First-principles data

Sm3IrIn5 in P321
functional: DFT-r2SCAN
volume of the unit cell: 453.1 Å³
number of atoms in the cell: 18

tetragonal europium tungsten oxide EuWO4 in #88
functional: HSE06+D3
remark: D3 may have made this false
volume of the unit cell: 341.8 Å³
number of atoms in the cell: 24
volume per atom: 14.24 Å³

trigonal scandium indium nitride Sc2InN3 in #164
functional: PET-MAD-S 1.6 (machine-learned potential)
volume of the unit cell (6 atoms): 70.16 Å³
volume per atom: 11.69 Å³

triclinic terbium iridium iodide Tb6IrI10 in #2
functional: r2SCAN+rVV10
volume of the unit cell: 630.4 Å³
number of atoms in the cell: 17

zinc-blende InAs in F-43m
functional: DFT-r2SCAN
volume of the unit cell (8 atoms): 228.1 Å³

Sr8Mg3FeMo4O24 in C2/m
functional: r2SCAN+U
volume of the unit cell (Z = 2): 988.0 Å³

orthorhombic intermetallic NaLaAu2 in #63
functional: DFT-PBE
volume of the unit cell (16 atoms): 412.8 Å³

tetragonal intermetallic TiAgAl2 in #119
functional: DFT-r2SCAN
volume of the unit cell (8 atoms): 129.7 Å³

tetragonal intermetallic ZrPtPd2 in #123
functional: EAM (force field)
volume of the unit cell: 68.96 Å³
number of atoms in the cell: 4

orthorhombic zirconium vanadium nitride Zr3VN4 in #25
functional: DFT-PBEsol
volume of the unit cell: 87.70 Å³
number of formula units Z: 1
volume per atom: 10.96 Å³

monoclinic Ti6AsPO in #8
functional: DFT-PBEsol
volume of the unit cell: 248.9 Å³
number of atoms in the cell: 18
volume per atom: 13.83 Å³

tetragonal Rb4SiS4 in #114
functional: DFT-PBE
volume of the unit cell (Z = 2): 606.4 Å³
volume per atom: 33.69 Å³

ThSnN3 in Pbam
functional: DFT-r2SCAN
volume of the unit cell: 300.6 Å³
number of formula units Z: 4

MnGeIrO6 in P-421m
functional: DFT-r2SCAN
volume of the unit cell: 175.5 Å³
number of atoms in the cell: 18

orthorhombic intermetallic BaTiBi2 in #63
functional: DFT-r2SCAN
volume of the unit cell: 543.1 Å³
number of atoms in the cell: 16

CaB2S4 in Cccm
functional: r2SCAN+D3(BJ)-ATM
volume of the unit cell: 495.4 Å³
number of formula units Z: 4

monoclinic potassium sodium vanadium oxide K2NaVO4 in #12
functional: DFT-r2SCAN
volume of the unit cell (Z = 4): 511.7 Å³
volume per atom: 15.99 Å³

AgMnF6 in P-1
functional: DFT-HSE06
volume of the unit cell (8 atoms): 109.0 Å³

tetragonal ordered MgIn0.8Ga0.2 in #123
functional: DFT-r2SCAN
volume of the unit cell (10 atoms): 218.7 Å³

monoclinic ZrO2 in #14
functional: DFT-PBEsol
volume of the unit cell: 139.8 Å³
number of atoms in the cell: 12

PbMg2S3O12 in P63/m
functional: SevenNet-l3i5 (machine-learned potential)
volume of the unit cell: 492.0 Å³
number of atoms in the cell: 36

rhombohedral lithium tin phosphide LiSn2P2 in #166
functional: r2SCAN+rVV10
volume of the unit cell (hexagonal axes, Z = 3): 355.5 Å³

Cu2PtV2O7 in Imma
functional: PBE+U
volume of the unit cell (Z = 4): 719.5 Å³

ZrCu2Si2 in Cmcm
functional: DFT-r2SCAN
volume of the unit cell (20 atoms): 293.0 Å³

trigonal GeBi2Sb2Se7 in #156
functional: rev-vdW-DF2
volume of the unit cell: 324.5 Å³
number of formula units Z: 1

trigonal Ra2SrPo3 in #164
functional: DFT-r2SCAN
volume of the unit cell: 282.7 Å³
number of atoms in the cell: 6

tetragonal intermetallic CuInSn in #119
functional: PET-OMAD-S (machine-learned potential)
volume of the unit cell: 125.9 Å³
number of atoms in the cell: 6

zinc-blende CdTe
functional: DFT-r2SCAN
remark: doubtful
volume of the unit cell: 282.1 Å³
number of formula units Z: 4

rhombohedral MgGeN2 in #166
functional: DFT-PBEsol
volume of the unit cell (hexagonal axes, 12 atoms): 113.7 Å³
volume per atom: 9.472 Å³

rhombohedral intermetallic PtCu5Al in #160
functional: DFT-r2SCAN
volume of the unit cell (hexagonal axes): 266.1 Å³
number of atoms in the cell: 21

orthorhombic CuGaO(AsO4) in #62
functional: r2SCAN+U
volume of the unit cell (32 atoms): 368.3 Å³

hexagonal Tl2VCS in #187
functional: DFT (LDA)
remark: doubtful
volume of the unit cell: 93.61 Å³
number of formula units Z: 1